Computed values

## Ti2TaSiGe5 [C2, #5]
OFR2 results
density of states within about 0.4 eV of the Fermi energy: 0.340 states/eV per atom